Calculated properties

compound; symmetry; case; method; remark; result
rhombohedral BiYTe3; R3m, no. 160; at 300 K; r2SCAN+rVV10; -; "lattice thermal conductivity along the a axis within a single 100 nm grain 2.0 W/(m·K); single-grain lattice thermal conductivity κ_l (b axis, 100 nm grain) 2.0 W/(m·K); c-axis lattice thermal conductivity of a single 100 nm grain 0.45 W/(m·K)"
orthorhombic Sn2GeSiO8; Imm2, no. 44; -; MS-PBEl; -; average electron effective mass 0.26 m_0
tetragonal CrIn2Br4; I4/mmm, no. 139; -; r2SCAN+U+rVV10; -; Cr local moment 3.64 Bohr magnetons
tetragonal In2PAs; I-42d, no. 122; -; LDA; -; lowest zone-centre optic mode frequency (negative when imaginary) 55.56 cm⁻¹
tetragonal ZnP4; P4_12_12, no. 92; -; r2SCAN; -; volumetric elastic modulus 71 GPa
Sc2CuGe2; P4/mbm; -; r2SCAN; -; "Drude plasma frequency 3.72 eV; rms Fermi velocity ⟨v_F²⟩^(1/2) 4.47 ×10⁵ m/s; figure of merit ρ_0λ 16.6 ×10⁻¹⁶ Ω m²; lowest plasma frequency ω_p 3.70 eV; plasma frequency along the direction where it is highest 3.73 eV; ρλ product along the best axis 14.9 ×10⁻¹⁶ Ω m²"
Po2Bi2S; -; sheet, two layers, parallel, Po over S; PBEsol+D3; -; bilayer binding energy 0.556 J m-2
monoclinic GaAgSTe; Cc, no. 9; -; r2SCAN+D3(BJ)+SOC; -; E_form -0.46 eV atom⁻¹
a-Si0.28Sr0.26Al0.23Zr0.23O1.625; -; -; r2SCAN+rVV10; "a learned potential made the glass; this method failed its lab check; its conductivities tend to be low"; Allen–Feldman thermal conductivity κ_AF at T = 600 K 0.815 W/(m·K)
orthorhombic CuTmCaSe3; Cmcm, no. 63; -; r2SCAN shifted to the HSE06 gap; 4f levels left out; "calculated offset of the absorption onset above the band gap 0.75 eV; direct-transition absorption onset at α = 10 × 10⁴ cm⁻¹ 3.57 eV; coefficient of direct absorption for 589 nm light 0.00 per μm; theoretical maximum power conversion efficiency of a 0.5 μm thick solar cell from direct absorption 9.9 %"
hexagonal Al3NiY3Ge2; P-62m, no. 189; (10-10) slab, 17.9 Å film; vdW-DF; -; DOS near E_F (about ±0.2 eV) 0.463 states/eV per atom
tetragonal PdAgTe; P4/nmm, no. 129; -; r2SCAN; -; "absorptive part of the interband relative permittivity at 3 eV 13; absorptive part of the interband relative permittivity at 5 eV 8.2"
monoclinic LaSeS; P2_1/c, no. 14; -; HSE06; k-mesh untested; "a-axis lattice thermal conductivity at 300 K (BTE, HSE06) 2.07 W/(m·K); κ_lat along the b axis at 300 K from the phonon Boltzmann equation in HSE06 2.25 W/(m·K); c-axis lattice thermal conductivity at 300 K from the Boltzmann transport equation with HSE06 2.15 W/(m·K); directionally averaged lattice thermal conductivity κ_L of the isotopically pure crystal at 300 K from the HSE06 phonon BTE 2.15 W/(m·K); largest principal value of the lattice thermal conductivity tensor at 300 K (HSE06, phonon BTE) 2.25 W/(m·K)"
tetragonal PtNi8Si4B2; I-42m, no. 121; -; r2SCAN; -; "⟨V_Bader⟩(Ni) 10.2 Å^3; ⟨V_Bader⟩(Pt) 21.2 Å^3; ⟨V_Bader⟩(Si) 10.2 Å^3; ⟨V_Bader⟩(B) 7.0 Å^3"
K2CaNiF6; Fm-3m; -; r2SCAN+U; -; "⟨V_Bader⟩(K) 19.4 Å^3; ⟨V_Bader⟩(Ca) 11.0 Å^3; ⟨V_Bader⟩(Ni) 8.5 Å^3; ⟨V_Bader⟩(F) 15.0 Å^3"
monoclinic AuBa4I2Br; P2/m, no. 10; -; r2SCAN+rVV10; -; "Bader partial charge averaged over Ba sites 1.23 e; Bader partial charge averaged over Au sites -2.04 e; Bader partial charge averaged over I sites -0.95 e; Bader partial charge averaged over Br sites -0.97 e"